[r²SCAN+rVV10] CrPS4 [P-1, no. 2]: constant-volume heat capacity at 50 K = 24.6 J/(mol K), constant-volume heat capacity at 100 K = 61.8 J/(mol K), constant-volume heat capacity at 200 K = 106.8 J/(mol K), constant-volume heat capacity at 298 K = 126.0 J/(mol K), constant-volume heat capacity at 600 K = 142.8 J/(mol K), constant-volume heat capacity at 1000 K = 147.0 J/(mol K)
[r²SCAN+U] Na2Ni3(PO4)2(OH)2 [C2/m]: constant-volume heat capacity at 50 K = 49 J/(mol K), constant-volume heat capacity at 100 K = 133 J/(mol K), constant-volume heat capacity at 200 K = 243 J/(mol K), constant-volume heat capacity at 298 K = 312 J/(mol K), constant-volume heat capacity at 600 K = 403 J/(mol K), constant-volume heat capacity at 1000 K = 437 J/(mol K)
[r2SCAN] MgGa2SiAs4 [I-42m, no. 121]: constant-volume heat capacity at 50 K = 49.6 J/(mol K), constant-volume heat capacity at 100 K = 107.2 J/(mol K), constant-volume heat capacity at 200 K = 163.2 J/(mol K), constant-volume heat capacity at 298 K = 180.8 J/(mol K), constant-volume heat capacity at 600 K = 194.4 J/(mol K), constant-volume heat capacity at 1000 K = 197.6 J/(mol K)
[r2SCAN] La3Ni4Ga2 [C2/m, no. 12]: constant-volume heat capacity at 50 K = 101.7 J/(mol K), constant-volume heat capacity at 100 K = 172.8 J/(mol K), constant-volume heat capacity at 200 K = 208.8 J/(mol K), constant-volume heat capacity at 298 K = 216.9 J/(mol K), constant-volume heat capacity at 600 K = 222.3 J/(mol K), constant-volume heat capacity at 1000 K = 224.1 J/(mol K)
[r²SCAN+rVV10] Hf3ZrS8 [R-3m]: constant-volume heat capacity at 50 K = 66 J/(mol K), constant-volume heat capacity at 100 K = 149 J/(mol K), constant-volume heat capacity at 200 K = 240 J/(mol K), constant-volume heat capacity at 298 K = 270 J/(mol K), constant-volume heat capacity at 600 K = 292 J/(mol K), constant-volume heat capacity at 1000 K = 296 J/(mol K)
[r²SCAN+rVV10] InAlSe3 [Cmc21, no. 36]: constant-volume heat capacity at 50 K = 43.5 J/(mol K), constant-volume heat capacity at 100 K = 80.0 J/(mol K), constant-volume heat capacity at 200 K = 107.5 J/(mol K), constant-volume heat capacity at 298 K = 116.0 J/(mol K), constant-volume heat capacity at 600 K = 122.5 J/(mol K), constant-volume heat capacity at 1000 K = 124.0 J/(mol K)
[r2SCAN] Mg3Ta6O11 [P-3m1, no. 164]: constant-volume heat capacity at 50 K = 40 J/(mol K), constant-volume heat capacity at 100 K = 136 J/(mol K), constant-volume heat capacity at 200 K = 300 J/(mol K), constant-volume heat capacity at 298 K = 384 J/(mol K), constant-volume heat capacity at 600 K = 464 J/(mol K), constant-volume heat capacity at 1000 K = 486 J/(mol K)
[r2SCAN] Sr2Ag(BO3)2 [C2/m]: constant-volume heat capacity at 50 K = 43 J/(mol K), constant-volume heat capacity at 100 K = 100 J/(mol K), constant-volume heat capacity at 200 K = 160 J/(mol K), constant-volume heat capacity at 298 K = 192 J/(mol K), constant-volume heat capacity at 600 K = 240 J/(mol K), constant-volume heat capacity at 1000 K = 260 J/(mol K)
[r2SCAN] TaRu7 [P-6m2, no. 187]: constant-volume heat capacity at 50 K = 40.8 J/(mol K), constant-volume heat capacity at 100 K = 120.8 J/(mol K), constant-volume heat capacity at 200 K = 173.6 J/(mol K), constant-volume heat capacity at 298 K = 187.2 J/(mol K), constant-volume heat capacity at 600 K = 196.8 J/(mol K), constant-volume heat capacity at 1000 K = 198.4 J/(mol K)
[r2SCAN] Ba3InRhO6 [R-3c, no. 167]: constant-volume heat capacity at 50 K = 53 J/(mol K), constant-volume heat capacity at 100 K = 119 J/(mol K), constant-volume heat capacity at 200 K = 197 J/(mol K), constant-volume heat capacity at 298 K = 232 J/(mol K), constant-volume heat capacity at 600 K = 262 J/(mol K), constant-volume heat capacity at 1000 K = 270 J/(mol K)
[r2SCAN] SmCdGa [P-62m, no. 189]: constant-volume heat capacity at 50 K = 34.5 J/(mol K), constant-volume heat capacity at 100 K = 59.4 J/(mol K), constant-volume heat capacity at 200 K = 70.5 J/(mol K), constant-volume heat capacity at 298 K = 72.9 J/(mol K), constant-volume heat capacity at 600 K = 74.4 J/(mol K), constant-volume heat capacity at 1000 K = 74.7 J/(mol K)
[r2SCAN] γ-MnS [P63mc]: constant-volume heat capacity at 50 K = 13.2 J/(mol K), constant-volume heat capacity at 100 K = 26.6 J/(mol K), constant-volume heat capacity at 200 K = 40.8 J/(mol K), constant-volume heat capacity at 298 K = 45.4 J/(mol K), constant-volume heat capacity at 600 K = 48.6 J/(mol K), constant-volume heat capacity at 1000 K = 49.4 J/(mol K) [measured: MnS (α, Fm-3m): heat capacity 11.94 cal/(mol K) (298.15 K, calorimetry)]
[r2SCAN] CuGeAsS [R3m, no. 160]: constant-volume heat capacity at 50 K = 27.2 J/(mol K), constant-volume heat capacity at 100 K = 56.8 J/(mol K), constant-volume heat capacity at 200 K = 83.2 J/(mol K), constant-volume heat capacity at 298 K = 91.6 J/(mol K), constant-volume heat capacity at 600 K = 97.6 J/(mol K), constant-volume heat capacity at 1000 K = 98.8 J/(mol K)
[r²SCAN+U] BiCrWO6 [P42nm, no. 102]: constant-volume heat capacity at 50 K = 30.6 J/(mol K), constant-volume heat capacity at 100 K = 72.9 J/(mol K), constant-volume heat capacity at 200 K = 137.7 J/(mol K), constant-volume heat capacity at 298 K = 172.8 J/(mol K), constant-volume heat capacity at 600 K = 208.8 J/(mol K), constant-volume heat capacity at 1000 K = 218.7 J/(mol K)
[r²SCAN+U] VO2 [I4/m]: constant-volume heat capacity at 50 K = 4.2 J/(mol K), constant-volume heat capacity at 100 K = 16.2 J/(mol K), constant-volume heat capacity at 200 K = 40.2 J/(mol K), constant-volume heat capacity at 298 K = 54.0 J/(mol K), constant-volume heat capacity at 600 K = 68.4 J/(mol K), constant-volume heat capacity at 1000 K = 72.3 J/(mol K) [measured: V2O4 (P21/c): heat capacity 118 J/(mol K) (298 K)]
[r2SCAN] Ca2MnN3 [P-1, no. 2]: constant-volume heat capacity at 50 K = 15.0 J/(mol K), constant-volume heat capacity at 100 K = 49.8 J/(mol K), constant-volume heat capacity at 200 K = 93.6 J/(mol K), constant-volume heat capacity at 298 K = 115.2 J/(mol K), constant-volume heat capacity at 600 K = 138.6 J/(mol K), constant-volume heat capacity at 1000 K = 145.2 J/(mol K)